Computed values

When As13Ge10Se53.1Te23.9 glass is calculated with a learned potential, the volumetric mass density is 4.545 g/cm^3, the atomic number density ρ0 is 30.613 atoms/nm³ and the average number of nearest neighbors per atom is 2.355.
When BaRu2Ge2 (I4/mmm) is calculated with r2SCAN, the Bader volume averaged over Ba sites is 25.7 Å^3, the Bader volume averaged over Ru sites is 20.2 Å^3 and the Bader volume averaged over Ge sites is 20.2 Å^3.
When a neutral scandium-on-ruthenium antisite (Sc_Ru) in Sc3Ru2Ni (P4/mmm) (24-atom cell) is calculated with PBEsol (remark: doubtful), the average DOS within approximately ±0.4 eV of the Fermi level is 0.501 states/eV per atom.
When beta-PtO2 (Pnnm) (at 300 K) is calculated with r2SCAN, the cubic anharmonic force as a percentage of the harmonic force at classical thermal displacements is 12, the 100 × τ_4ph⁻¹/τ_total⁻¹ for heat-carrying modes is 3 and the Wigner coherence term as a percentage of total κL is 0.00.
When C18H11F (P21) is calculated with r²SCAN+rVV10, the E(VB) − E(VB−1) is 0.00 eV.
When C12H10Ho2O16 (P-1) is calculated with r²SCAN+rVV10, the bulk/shear modulus ratio is 2.11, the compressional wave velocity is 5.08 km/s, the shear-wave speed cs is 2.74 km/s, the mean acoustic wave velocity is 3.05 km/s, the Debye temperature (ΘD) is 426 K and the κ_min is 1.3 W/(m K).
We ran rVV10 on C4H10S (P1) and found that its mh* (harmonic average over directions) is 4.045 mₑ.
We ran r2SCAN on ScRh3Al2 (P4/mmm) and found that its modulus of the aluminum nuclear quadrupole coupling e²Qq/h is 1.78 MHz and its highest NQR transition frequency for Al is 0.534 MHz.
We ran r2SCAN on NbCoIrGa (F-43m) and found that its E_above_hull is 0.0 meV per atom, its energy of cohesion is 5.78 eV per atom, its ρ_calc is 11.93 g/cm^3 and its formation energy per atom including spin-orbit coupling is -0.499 eV per atom.
When Sc4Pd2Cu3 (C2/m) is calculated with r2SCAN, the imaginary part of the interband dielectric function at 0.5 eV is 84, the imaginary part of the interband dielectric function at 0.75 eV is 45, the imaginary part of the interband dielectric function at 1 eV is 23, the imaginary part of the interband dielectric function at 1.25 eV is 18, the imaginary part of the interband dielectric function at 1.5 eV is 16 and the imaginary part of the interband dielectric function at 2 eV is 10.
We ran r²SCAN+rVV10 on NaSr2NpTe4 (P2/m) and found that its E_above_hull is 30 meV per atom, its energy of cohesion is 4.15 eV per atom, its ρ_calc is 5.66 g/cm^3 and its formation energy per atom including spin-orbit coupling is -1.624 eV per atom.
We ran r²SCAN and r²SCAN+rVV10 on AgIn5S8 (P-42m) and found that its optical dielectric constant is 5.89, its phonon contribution to the static permittivity is 4.14, its index of refraction is 2.43, its optical anisotropy Δn is 0.001, its sub-bandgap reflectance is 0.173 and its electronic polarisability is 52.0 Å³ per formula unit.
When La3ZnAlS7 (P63) is calculated with r2SCAN (remark: signs depend on the cell's orientation), the piezoelectric tensor component e14 is 0.00 C m⁻², the piezoelectric tensor component e15 is 0.14 C m⁻², the piezoelectric tensor component e31 is 0.23 C m⁻² and the piezoelectric tensor component e33 is -1.22 C m⁻².
When BaFe2C2 (I4/mmm) (-1.5% biaxial strain in the (001) plane) is calculated with HSE06, the frequency of the lowest Γ-point optical mode (negative values denote imaginary frequencies) is 89.97 cm^-1.
We ran r2SCAN on Ta7Co6 (R-3m) and found that its mean on-site interatomic force constant (IFC) for Ta is 191 N/m and its mean on-site interatomic force constant (IFC) for Co is 166 N/m.
When BaAl4S7 (Pmn21) is calculated with r2SCAN, the frequency of the strongest IR mode is 424 cm^-1, the band strength A of the most intense IR absorption is 746 km/mol, the infrared intensity sum is 5422 km/mol and the highest polar LO phonon frequency is 554 cm^-1.
We ran r²SCAN + spin-orbit coupling on Rb2Na3CuAs2 (P63/mmc) and found that its SOC-induced valence-band spin splitting is 0.00 meV, its valence-band spin-splitting strength αv is 0.00 eV Å, its spin-splitting energy ΔE (CB) is 0.00 meV and its spin-splitting parameter α of the conduction band is 0.00 eV Å.
We ran r²SCAN shifted to the HSE06 gap + spin-orbit coupling on CaLa2Te4 (I-42d) and found that its index of refraction at 589 nm for light polarized perpendicular to the c-axis is 3.74 and its real part of the refractive index for E ∥ c at 589 nm is 3.79.
We ran r²SCAN+rVV10 on Cs3Ba2US6 (C2/m) and found that its shear modulus G is 17.6 GPa, its Young's modulus (Y) is 45.0 GPa, its lateral contraction ratio ν is 0.28, its ρ_calc is 4.55 g/cm^3, its bulk modulus (K) is 33.4 GPa and its universal anisotropy factor AU is 0.57.
We ran PBEsol+DMFT on CrIr3 (Pm-3m) (-0.75% uniaxial strain along [111]) and found that its largest screened d-shell local moment in the paramagnetic phase is 1.086 μ_B, its max. d-shell μ_inst is 2.298 μ_B and its mass enhancement factor is 1.784.
We ran r2SCAN on Tm2FeC4 (Ibam) and found that its number of electrons in occupied 5d states per Tm atom is 1.9, its occupied Tm 5d band centre relative to EF is -4.06 eV, its number of electrons in occupied 3d states per Fe atom is 6.8, its occupied Fe 3d band centre relative to EF is -2.20 eV, its number of electrons in occupied 2p states per C atom is 3.2 and its occupied C 2p band centre relative to EF is -4.90 eV.
We ran r2SCAN on ZrTiNi (Pnma) and found that its bare plasma frequency ωpl is 2.59 eV, its root-mean-square Fermi velocity is 2.25 ×10⁵ m/s, its electrical resistivity times electron MFP is 18.7 ×10⁻¹⁶ Ω m², its minimum plasma energy ħω_p is 2.45 eV, its ωp,max is 2.81 eV and its product of resistivity and electron mean free path along the most favourable axis is 14.4 ×10⁻¹⁶ Ω m².
When I4/mcm Nb5Ge3(211) on R-3m MgAl2Se4(0001) is calculated with r²SCAN+rVV10 (remark: this method failed a lab check: work of separation), the W_sep is 0.51 J m-2.
We ran r²SCAN with HSE06 band edges on Re on Si(110) and found that its n-type Schottky barrier is 0.477 eV and its p-type Schottky barrier is 0.642 eV. When Re on Si is measured, the Schottky barrier for electrons is 0.77 eV ((100) face, n-type Si, polycrystalline metal, I-V).